Calculated properties

rhombohedral W2Ru5 intermetallic [No. 166] / DFT-HSE06 / cell volume V (hexagonal axes, Z = 3): 295.4 Å³
cubic barium tin sulfide (Ba3SnS4) [No. 221] / MACE-MPA-0 (machine-learned potential) / cell volume (Z = 1): 253.6 Å³
cubic radium zirconium oxide (RaZrO3) [No. 221] / DFT-r2SCAN / unit cell volume (5 atoms): 76.60 Å³
hexagonal Au2CuSn3 intermetallic [No. 193] / DFT-PBE / unit-cell volume: 272.7 Å³ / number of atoms in the cell: 12
monoclinic Ag4In3Al(SeO4)8 [No. 12] / r2SCANh / conventional cell volume: 1359 Å³ / number of formula units Z: 2
rhombohedral manganese chromium molybdenum oxide (Mn2Cr3MoO8) [No. 166] / r2SCAN+U / unit cell volume (hexagonal axes, Z = 3): 470.8 Å³ / volume per atom: 11.21 Å³
rhombohedral PtCu3Al3 intermetallic [No. 160] / DFT-r2SCAN / volume of the unit cell (hexagonal axes): 289.5 Å³ / number of formula units Z: 3
MgSc2C [R-3m] / vdW-DF3-opt1 / unit cell volume (hexagonal axes): 224.7 Å³ / number of atoms in the cell: 12
AlN [F-43m] / optB86b-vdW / volume of the unit cell: 84.56 Å³ / number of atoms in the cell: 8
tetragonal NiCu8 intermetallic [No. 139] / DFT-PBEsol / cell volume (18 atoms): 201.8 Å³ / volume per atom: 11.21 Å³
Fe2CoGa [F-43m] / DFT-r2SCAN / unit cell volume: 188.0 Å³ / number of formula units Z: 4
rhombohedral IrCo3GeSi3 [No. 146] / DFT-r2SCAN / unit cell volume (hexagonal axes, Z = 3): 279.6 Å³ / volume per atom: 11.65 Å³
tetragonal gallium bismuth telluride (Ga2BiTe) [No. 123] / r2SCAN+rVV10 / conventional cell volume (Z = 1): 101.0 Å³
CaNi2Sn [P63/mmc] / DFT-r2SCAN / volume of the unit cell (Z = 2): 157.4 Å³
orthorhombic KNO2 (potassium nitrite) [No. 44] / r2SCAN+D3(BJ) / cell volume V: 144.1 Å³ / number of formula units Z: 2
Rb2AgMnF6 [Fm-3m] / PBE+U / unit cell volume: 669.6 Å³ / number of atoms in the cell: 40 / volume per atom: 16.74 Å³
tetragonal magnesium cadmium selenide (MgCd3Se4) [No. 121] / r2SCAN+rVV10 / volume of the unit cell (16 atoms): 444.2 Å³
La2Au3Al4Ge [P-4m2] / DFT-PBEsol / unit cell volume (10 atoms): 202.5 Å³
tetragonal CrCo2Ni9 intermetallic [No. 123] / DFT-PBEsol / cell volume (12 atoms): 125.7 Å³
MgTi2Pd3 [P4/mmm] / DFT-PBEsol / unit-cell volume: 91.16 Å³ / number of formula units Z: 1 / volume per atom: 15.19 Å³
monoclinic Ca2MgO2Br2 [No. 11] / r2SCAN+rVV10 / unit cell volume (14 atoms): 315.4 Å³
rhombohedral scandium aluminum nitride (ScAlN2) [No. 166] / PET-OMat-S (machine-learned potential) / volume of the unit cell (hexagonal axes, 24 atoms): 239.7 Å³
cubic sodium barium tantalum oxide (NaBa4Ta3O12) [No. 229] / MACE-MPA-0 (machine-learned potential) / cell volume (Z = 2): 589.1 Å³
monoclinic ZrTi3Co2Ni2Ge4 [No. 6] / PET-OMat-S (machine-learned potential) / volume of the conventional unit cell (12 atoms): 172.8 Å³
orthorhombic Y2Cu2Ga intermetallic [No. 71] / DFT-r2SCAN / unit-cell volume: 195.5 Å³ / number of atoms in the cell: 10 / volume per atom: 19.55 Å³
hexagonal ScAlCO [No. 186] / DFT-r2SCAN / unit cell volume (Z = 2): 92.80 Å³
tetragonal V2Co3 intermetallic [No. 139] / DFT-r2SCAN / volume of the conventional unit cell (10 atoms): 114.4 Å³
rhombohedral bismuth ruthenium fluoride (BiRuF6) [No. 148] / MACE-MPA-0 (machine-learned potential) / unit-cell volume (hexagonal axes): 401.2 Å³ / number of formula units Z: 3
tetragonal Al4Zr4TeSe3 [No. 107] / DFT-PBEsol / unit cell volume: 497.7 Å³ / number of formula units Z: 2 / volume per atom: 20.74 Å³
cubic Sr2AlAsO6 [No. 225] / DFT-r2SCAN / conventional cell volume: 429.3 Å³ / number of formula units Z: 4 / volume per atom: 10.73 Å³
ilmenite-type zinc metastannate / DFT (LDA) / cell volume V (hexagonal axes, 30 atoms): 333.3 Å³
hexagonal PbCdOS [No. 186] / DFT-r2SCAN / unit cell volume: 174.0 Å³ / number of formula units Z: 2 / volume per atom: 21.75 Å³